Simulation summary

r2SCAN+rVV10+SOC predicts that PbBi$_{2}$S$_{2}$Te$_{2}$ (space group R-3m) has a volume of the unit cell (hexagonal axes) of 632.2 Å³, a number of atoms in the cell of 21 and a volume per atom of 30.11 Å³.

vdW-DF-cx gives zirconium aluminum carbide (Zr$_{2}$Al$_{4}$C$_{5}$) (space group R-3m) a volume of the unit cell (hexagonal axes, 33 atoms) of 395.3 Å³.

MACE-MPA-0+D3(BJ) (machine-learned potential) gives yttrium scandium rhodium telluride (YScRh$_{2}$Te$_{2}$) (space group P-4m2) a volume of the unit cell of 127.8 Å³, a number of atoms in the cell of 6 and a volume per atom of 21.30 Å³.

DFT (r2SCAN) predicts that the Sc-Ni-In compound Sc$_{3}$Ni$_{2}$In$_{3}$ (space group P-62m) has a volume of the unit cell (8 atoms) of 151.5 Å³.

DFT (r2SCAN) predicts that YSc (space group C2/m) has a volume of the unit cell of 232.3 Å³, a number of formula units Z of 4 and a volume per atom of 29.04 Å³.

r2SCAN+D3(BJ)-ATM predicts that YAgSSe (space group Cmm2) has a volume of the unit cell of 365.9 Å³ and a number of formula units Z of 4.

TM gives magnesium rhodium silver boride (MgRh$_{2}$AgB) (space group P4/mmm) a volume of the unit cell of 70.53 Å³ and a number of formula units Z of 1.

DFT-PBEsol gives Sc$_{2}$SeO (space group R-3m) a volume of the unit cell (hexagonal axes, 12 atoms) of 178.5 Å³ and a volume per atom of 14.87 Å³.

AM05 predicts that rock-salt VC (space group Fm-3m) has a volume of the unit cell (8 atoms) of 69.55 Å³.

DFT (r2SCAN) predicts that the Au-Be compound AuBe$_{2}$ (space group Fd-3m) has a volume of the unit cell (24 atoms) of 262.8 Å³ and a volume per atom of 10.95 Å³.

DFT (LDA) predicts that silver copper bromide (AgCuBr$_{6}$) (space group R-3) has a volume of the unit cell (hexagonal axes, 24 atoms) of 586.7 Å³.

DFT (r2SCAN) gives ferric phosphate (FePO$_{4}$) (space group P1) a volume of the unit cell of 330.7 Å³ and a number of formula units Z of 3.

optB88-vdW gives platinum (Pt) (space group P6$_{3}$/mmc) a volume of the unit cell of 63.46 Å³ and a number of atoms in the cell of 4.

DFT-PBE predicts that Mg3Sc (space group P63/mmc) has a volume of the unit cell (8 atoms) of 206.2 Å³ and a volume per atom of 25.78 Å³.

DFT (r2SCAN) gives thallium hafnium sulfide (TlHf$_{3}$S$_{6}$) (space group P-3m1) a volume of the unit cell of 235.3 Å³ and a number of atoms in the cell of 10.

DFT (r2SCAN) gives vanadium gold aluminum carbide (V$_{4}$AuAlC$_{2}$) (space group P-6m2) a volume of the unit cell (Z = 1) of 96.90 Å³.